Simulation summary

rock-salt GeSe was studied in PET-MAD-S 1.6 (machine-learned potential), where its volume of the unit cell equals 179.3 Å³ and its number of atoms in the cell equals 8.
Within DFT-PBEsol, hexagonal Ti3In3Al2 [P-62m] is found to have a volume of the unit cell of 144.9 Å³, a number of formula units Z of 1 and a volume per atom of 18.11 Å³.
Within DFT-PBEsol, tetragonal ordered Sn0.25Ge0.75 [P-4m2] is found to have a volume of the unit cell (4 atoms) of 102.8 Å³ and a volume per atom of 25.69 Å³.
rhombohedral ordered Cs0.5Na0.5Cl [R-3m] was studied in PET-OMAD-S (machine-learned potential), where its volume of the unit cell (hexagonal axes) equals 363.9 Å³ and its number of atoms in the cell equals 12.
Within PBE0+SOC, monoclinic Cu2AgAuGa4O8 [C2/m] is found to have a volume of the unit cell of 367.8 Å³ and a number of atoms in the cell of 32.
Within PET-OMat-S (machine-learned potential), monoclinic BaSrPb4Te6 [C2/m] is found to have a volume of the unit cell of 898.4 Å³, a number of formula units Z of 2 and a volume per atom of 37.44 Å³.
Y3Ir2Si [Pnma] was studied in DFT-r2SCAN, where its volume of the unit cell (24 atoms) equals 538.8 Å³ and its volume per atom equals 22.45 Å³.
Within DFT (LDA), tetragonal Ti3RePd2 [P4/mmm] is found to have a volume of the unit cell of 88.54 Å³ and a number of atoms in the cell of 6.
monoclinic In4N2PSb [Cm] was studied in rev-vdW-DF2, where its volume of the unit cell (Z = 2) equals 369.1 Å³.
cubic Cs2LiYI6 [Fm-3m] was studied in DFT-PBEsol, where its volume of the unit cell equals 1637 Å³ and its number of formula units Z equals 4.
tetragonal NaPb2GaO4 [I-42m] was studied in vdW-DF3-opt1, where its volume of the unit cell equals 274.0 Å³, its number of atoms in the cell equals 16 and its volume per atom equals 17.12 Å³.
Within r²SCAN+rVV10, rhombohedral ZnAlAsS [R3m] is found to have a volume of the unit cell (hexagonal axes, Z = 3) of 253.0 Å³.
Within HISS+SOC, monoclinic CsRbAg6TeS3 [Cm] is found to have a volume of the unit cell of 809.7 Å³ and a number of formula units Z of 2.
Within r²SCAN+D3(BJ), triclinic C16H4Cl4N4 [P-1] is found to have a volume of the unit cell (Z = 1) of 350.6 Å³ and a volume per atom of 12.52 Å³.
Within DFT-PBEsol, monoclinic PdNiGeSi [Pm] is found to have a volume of the unit cell of 221.6 Å³, a number of atoms in the cell of 16 and a volume per atom of 13.85 Å³.
cubic MnRuRhGe [F-43m] was studied in DFT-PBEsol, where its volume of the unit cell equals 211.9 Å³ and its number of atoms in the cell equals 16.